Task: estimate the r2SCAN result for Mg5 O6 Zn1 [No. 12].
Answer: highest principal lattice thermal conductivity (LTC) at room temperature from an r2SCAN phonon BTE calculation 19.31 W m-1 K-1